Calculated properties

Rb2PaSnSe4 (P2/m) by r2SCAN+rVV10 -> cohesive energy 4.17 eV/atom, density 5.47 g/cm³
SrLaZrTaO4N2 (Pc) by HSE06, of the electrons alone, at long wavelengths -> birefringence 0.100, refractive index 2.366